First-principles data

4H-SiC channel with an a-Ta0.7Al0.3O1.89N0.21 dielectric / r²SCAN with hybrid band edges (remark: a learned potential made the glass) / hole barrier 1.857 eV
crystalline HfZrN2 on amorphous HfSiO4 with 2 O/nm² between them / r²SCAN with HSE06 band edges (remark: a learned potential made the glass; doubtful) / hole barrier 4.763 eV